{"compound": "K3Bi2NpTe6", "space_group": "C2/m, #12", "method": "r2SCAN+rVV10", "magnitude of the Np spin magnetic moment with spin-orbit coupling [μB]": 3.71}
{"compound": "Ru4IrPdGe2", "space_group": "P-4m2, #115", "method": "SevenNet-l3i5 (machine-learned potential)", "wavenumber of the lowest-lying optical phonon at the Brillouin zone centre (negative if imaginary) [cm-1]": -70.16}